{"formula": "ilmenite-type MgGeO3", "sg": "R-3", "xc": "GGA-PBEsol", "volume of the unit cell (hexagonal axes, 30 atoms) [Å³]": 293.3}
{"formula": "PdPtW", "sg": "Imm2, orthorhombic", "xc": "PET-OMAD-S (machine-learned potential)", "unit cell volume [Å³]": 88.60, "number of formula units Z": 2}
{"formula": "MnFe2Ni9", "sg": "Cmmm", "xc": "MACE-MPA-0 (machine-learned potential)", "unit cell volume (Z = 2) [Å³]": 270.0}
{"formula": "cubic CsSnCl3", "sg": "Pm-3m", "xc": "r²SCAN", "unit-cell volume [Å³]": 172.4, "number of formula units Z": 1, "volume per atom [Å³]": 34.48}
{"formula": "CoSi2", "sg": "I4/mcm", "xc": "SevenNet-l3i5 (machine-learned potential)", "unit-cell volume (12 atoms) [Å³]": 145.9, "volume per atom [Å³]": 12.15}
{"formula": "La2Pd2ZnHgGa4", "sg": "C222", "xc": "r²SCAN", "unit cell volume [Å³]": 405.2, "number of formula units Z": 2}
{"formula": "SrRh3Pb2", "sg": "P6mm", "xc": "r²SCAN", "volume of the unit cell [Å³]": 130.0, "number of atoms in the cell": 6, "volume per atom [Å³]": 21.66}
{"formula": "AcSBr", "sg": "R-3m", "xc": "r2SCAN+rVV10", "unit cell volume (hexagonal axes, Z = 6) [Å³]": 607.5}
{"formula": "LaPtGe2", "sg": "Cmcm", "xc": "SevenNet-0 (machine-learned potential)", "volume of the conventional unit cell [Å³]": 344.7, "number of atoms in the cell": 16, "volume per atom [Å³]": 21.54}
{"formula": "IrLu₃", "sg": "Pnma, orthorhombic", "xc": "r²SCAN", "unit cell volume [Å³]": 392.2, "number of atoms in the cell": 16}
{"formula": "BeZn₄O₅", "sg": "Cmc2₁, orthorhombic", "xc": "HSE", "volume of the conventional unit cell [Å³]": 426.4, "number of formula units Z": 4}
{"formula": "beta-Sn", "sg": "I41/amd", "xc": "SevenNet-l3i5 (machine-learned potential)", "cell volume (4 atoms) [Å³]": 113.4}
{"formula": "GaInSe₂", "sg": "P3m1, trigonal", "xc": "r2SCAN+D3(BJ)", "cell volume [Å³]": 215.3, "number of atoms in the cell": 8}
{"formula": "Mg4RuAg3", "sg": "P4/mmm", "xc": "PET-OMat-S (machine-learned potential)", "volume of the conventional unit cell [Å³]": 141.9, "number of formula units Z": 1, "volume per atom [Å³]": 17.74}
{"formula": "WVO₅", "sg": "Amm2, orthorhombic", "xc": "GGA-PBEsol", "cell volume V [Å³]": 174.2, "number of formula units Z": 2}
{"formula": "CoAgIO₆", "sg": "C2, monoclinic", "xc": "r²SCAN", "cell volume V [Å³]": 210.8, "number of atoms in the cell": 18, "volume per atom [Å³]": 11.71}
{"formula": "WZrS₃Se", "sg": "P3m1, trigonal", "xc": "r2SCAN+rVV10", "cell volume (Z = 1) [Å³]": 125.2}
{"formula": "Ni₂Rh₄Ti₂B", "sg": "I4/mmm, tetragonal", "xc": "r²SCAN", "unit cell volume (18 atoms) [Å³]": 226.9, "volume per atom [Å³]": 12.61}
{"formula": "La4Al3GaO12", "sg": "R-3", "xc": "GGA-PBEsol", "cell volume (hexagonal axes, 60 atoms) [Å³]": 662.4, "volume per atom [Å³]": 11.04}
{"formula": "Mo₂WSe₂S₁₂", "sg": "P312, trigonal", "xc": "HSE06+D3", "conventional cell volume (Z = 3) [Å³]": 1176, "volume per atom [Å³]": 23.06}
{"formula": "GaSrCsCl₆", "sg": "P312, trigonal", "xc": "r²SCAN", "unit cell volume [Å³]": 318.1, "number of atoms in the cell": 9}
{"formula": "B₃PSb₂", "sg": "I4̄m2, tetragonal", "xc": "PET-MAD-S 1.6 (machine-learned potential)", "volume of the unit cell (Z = 2) [Å³]": 188.1, "volume per atom [Å³]": 15.68}
{"formula": "InSc₃Ga₂N₆", "sg": "Cm, monoclinic", "xc": "GGA-PBEsol", "cell volume V (Z = 2) [Å³]": 261.1}
{"formula": "InLa₂Te", "sg": "Cmcm, orthorhombic", "xc": "r2SCAN+rVV10", "unit cell volume (Z = 4) [Å³]": 533.3, "volume per atom [Å³]": 33.33}
{"formula": "AuInO", "sg": "Cmme, orthorhombic", "xc": "DFT-LDA", "unit cell volume (Z = 4) [Å³]": 226.5, "volume per atom [Å³]": 18.88}
{"formula": "SnMgLi₂S₄", "sg": "Pmn2₁, orthorhombic", "xc": "r²SCAN", "unit cell volume [Å³]": 355.8, "number of atoms in the cell": 16}
{"formula": "GaNi₃Mn", "sg": "C2/c, monoclinic", "xc": "r²SCAN", "unit cell volume [Å³]": 232.2, "number of atoms in the cell": 20, "volume per atom [Å³]": 11.61}
{"formula": "NiMnS₂", "sg": "Imma, orthorhombic", "xc": "MACE-MPA-0 (machine-learned potential)", "conventional cell volume (Z = 8) [Å³]": 473.1, "volume per atom [Å³]": 14.78}
{"formula": "PdNi", "sg": "Imma", "xc": "EAM (force field)", "cell volume V [Å³]": 210.7, "number of formula units Z": 8}
{"formula": "L12 CoNi₃", "sg": "Pm3̄m, cubic", "xc": "TPSS", "volume of the unit cell [Å³]": 42.09, "number of formula units Z": 1}
{"formula": "In2AlGaO6", "sg": "Cm", "xc": "MACE-MPA-0+D3(BJ) (machine-learned potential)", "cell volume V (20 atoms) [Å³]": 250.6, "volume per atom [Å³]": 12.53}
{"formula": "KZnWNbO6", "sg": "F-43m", "xc": "r²SCAN", "unit cell volume [Å³]": 492.3, "number of formula units Z": 4, "volume per atom [Å³]": 12.31}